Computed values

- Ce3IBr7 [P3m1]: r2SCAN+rVV10 total magnetic moment 4.00 μB/formula unit
- Mn3NiSn8 [P422]: BEEF-vdW (remark: not the ground state) total magnetic moment 8.75 μB/formula unit